DFT-r2SCAN gives potassium metathioborate (space group R-3c, no. 167) a nearest-neighbour B–S distance of 1.77 angstrom and a nearest-neighbour K–S distance of 3.23 angstrom.

DFT-r2SCAN predicts that NiEuH3 (space group Pm-3m, no. 221) has a plasma frequency ωp of 4.19 eV, a √⟨v_F²⟩ of 4.21 ×10⁵ m/s, an electrical resistivity times electron MFP of 13.9 ×10⁻¹⁶ Ω m² and a degree of transport spin polarisation of -42 %.

r2SCAN+U gives UK3O4 (space group P2/c, no. 13) an occupation n_3p per K atom of 6.0, a centroid of the occupied K 3p PDOS (E_VBM = 0) of -13.45 eV, an occupation n_6d per U atom of 1.6, a centroid of the occupied U 6d PDOS (E_VBM = 0) of -3.51 eV, an occupation n_5f per U atom of 2.5 and a centroid of the occupied U 5f PDOS (E_VBM = 0) of -1.46 eV.

DFT-r2SCAN predicts that Ga2In2P3As (space group R3m, no. 160) has a mass per unit volume of 4.718 g/cm^3, an average nearest-neighbor distance of 2.451 angstrom, a unit-cell parameter a of 4.053 angstrom, a c of 39.85 angstrom and an average of the 4 shortest interatomic distances from the As site of 2.469 angstrom.

MACE-MPA-0 (machine-learned potential) predicts that TlTi2N (space group R3m, no. 160) has a formation enthalpy of -0.96 eV atom⁻¹.

DFT-r2SCAN gives Ra3Li4P4 (space group Immm, no. 71) a zz component of the Li electric-field-gradient tensor in its principal axis system of 0.161 ×10²¹ V/m², an asymmetry parameter η of the Li EFG tensor of 0.11, a magnitude of the Li quadrupole coupling constant of 0.156 MHz and a highest pure quadrupole resonance frequency of lithium of 0.078 MHz.

DFT-PBEsol predicts that CuNa2As (space group Cmcm, no. 63) has a lowest optical phonon frequency at Γ (imaginary shown as negative) of 92.98 1/cm.

DFT-r2SCAN gives Hf6CO (space group C2/m) an elastic stiffness constant C44 of 41.0 GPa, an elastic stiffness constant C55 of 71.0 GPa, an elastic stiffness constant C66 of 62.6 GPa, an elastic stiffness constant C15 of 15.5 GPa, an elastic stiffness constant C25 of -33.4 GPa and an elastic stiffness constant C35 of 10.3 GPa.

r2SCAN+rVV10 gives HgTlO (space group C2/m, no. 12) (at 300 K) a phononic part of the thermal conductivity of 2.0 W m-1 K-1, a κ_lat without phonon-isotope scattering of 2.0 W m-1 K-1, a phonon thermal conductivity κph in grains of size 100 nm of 1.6 W m-1 K-1, a thermal diffusivity α (lattice only) of 1.2 mm²/s, a volumetric specific heat at constant volume of 1.66 MJ/(m³ K) and a heat-capacity-weighted anharmonic linewidth (% of frequency) of 3.5.

r2SCAN's bands fitted to HSE06's (with spin-orbit coupling) gives ZnCu2GeSe2S2 (space group Pmn2_1, no. 31) a HSE06+SOC band gap of the bands used of 1.44 eV.

DFT-r2SCAN gives Y3RhGa3Sn2 (space group P-62m) a mean imaginary part of the interband dielectric function from 800 to 2500 nm of 18.

DFT-r2SCAN gives a disordered solid solution of Sc0.5Ti0.5B2 (space group P6/mmm, no. 191) a formation enthalpy of -0.99 eV atom⁻¹.

MACE-MPA-0 (machine-learned potential) predicts that a neutral N interstitial (N_{i}) in V2Ti5HfN4 (space group Pm, no. 6) (36-atom cell, from the pure elements) has an energy of formation of -2.60 eV.

DFT-r2SCAN gives Pt2Mo (space group Cmcm, no. 63) a magnitude of the Mo quadrupole coupling constant of 0.812 MHz.

DFT-HSE06 gives the (10-10) surface plane of Al6B5O15F3 (space group P6_3/m, no. 176) (top layer a half-occupied layer of F, then 2 O, from the bulk band edges) a surface ionization potential of 9.78 eV.

DFT-r2SCAN gives amorphous SiO2-Al2O3-MgO (molar ratio 82.8:7.5:9.7) (remark: a learned potential made the glass) a static dielectric constant of 4.647.

r2SCAN+rVV10 gives Ca4S3Cl2 (space group C2/m, no. 12) a calculated direct band gap of 3.57 eV.

r2SCAN+U predicts that CrCaP2O7 (space group P-1, no. 2) has an occupation n_3d per Cr atom of 4.4, a centroid of the occupied Cr 3d PDOS (E_VBM = 0) of -1.37 eV, an occupation n_3p per P atom of 1.0, a centroid of the occupied P 3p PDOS (E_VBM = 0) of -7.19 eV, an occupation n_2p per O atom of 4.9 and a centroid of the occupied O 2p PDOS (E_VBM = 0) of -5.06 eV.

DFT-PBEsol predicts that zinc gallium selenide (space group P-42m, no. 111) has a lowest optical phonon frequency at Γ (imaginary shown as negative) of 72.82 1/cm.

DFT-r2SCAN gives Zn2RhHf3 (space group P4/mmm, no. 123) a formation enthalpy of -0.45 eV atom⁻¹.

HISS predicts that C3H6N2S (space group P2_1/c, no. 14) (at 0.5 GPa) has a calculated smallest direct gap of 5.476 eV.

PBEsol on HSE06 bands gives n-type conduction in wurtzite silicon carbide a drift mobility along the a axis at 300 K of 1400 cm²/(V s) and a 300 K charge-carrier drift mobility parallel to the c-axis of 2300 cm²/(V s).

r2SCAN+rVV10 gives ThInNaCl6 (space group P-31c, no. 163) a convex hull distance ΔE_hull of 57 meV per atom, a cohesive energy (E_coh) of 4.09 eV atom⁻¹, a mass per unit volume of 3.39 g/cm^3 and an E_form (SOC) of -2.089 eV atom⁻¹.

DFT-r2SCAN predicts that SrHClF2 (space group P2_1/m, no. 11) has a convex hull distance ΔE_hull of 0.0 meV per atom, a cohesive energy (E_coh) of 4.27 eV atom⁻¹ and a mass per unit volume of 3.60 g/cm^3.